DFT results

GaGeLiO4 [R-3] | DFT (r2SCAN) | zz component of the Li electric-field-gradient tensor in its principal axis system: 0.125 ×10²¹ V/m² | Li-site field-gradient asymmetry parameter: 0.57 | Li quadrupolar coupling magnitude: 0.121 MHz | highest-frequency Li NQR line: 0.064 MHz | zz component of the Ga electric-field-gradient tensor in its principal axis system: -5.31 ×10²¹ V/m² | Ga-site field-gradient asymmetry parameter: 0.83
C15H9F5N2O2 [P-1] | r²SCAN+rVV10 | electron effective mass along the a axis: 3.2 m0
AgBa2Rh [P2_1/m] | DFT (r2SCAN) | ε″ (interband, 3 eV): 11 | ε″ (interband, 5 eV): 3.1
K2Mg2SSe2 [C2/m] | hybrid DFT (HSE06) | calculated direct band gap: 3.55 eV | calculated SOC-corrected band gap: 3.50 eV
CCoMgRu2 [P4/mmm] | DFT (r2SCAN) | formation energy per atom: 0.05 eV atom⁻¹
Cd5Rh2 [Pbam] | DFT (r2SCAN) | 4d orbital population per Rh atom (occupied states): 8.9 | mean energy of the filled rhodium 4d states measured from the Fermi level: -1.98 eV | 4d orbital population per Cd atom (occupied states): 10 | mean energy of the filled cadmium 4d states measured from the Fermi level: -9.15 eV
CsHfCl5 [Immm] | r²SCAN+rVV10 shifted to the HSE06 gap | refractive index n along [100] at λ = 589 nm: 1.80 | real part of the refractive index for E ∥ b at 589 nm: 1.86 | c-axis refractive index at 589 nm: 1.85
Rh(001)/La-ended La2SiO5(010) | r²SCAN+rVV10 | film–substrate separation: 1.99 angstrom
Ir2Ni [P-3m1] | DFT (r2SCAN) | Ni-site field-gradient asymmetry parameter: 0.00
AsLa6P3S2 [C2/m] | r²SCAN+rVV10 | ρλ figure of merit along the worst transport axis: 27.3 ×10⁻¹⁶ Ω m²
AlCdCuS3 [Cm] | TASK | calculated direct band gap: 1.853 eV
olivine-type calcium thiosilicate, S-site F, site 8d at 0.17 0.54 0.27 | r²SCAN with HSE06 band edges | (+1/-1) defect level above the top of the valence band: 2.85 eV | (+1/-1) defect level below the bottom of the conduction band: 1.40 eV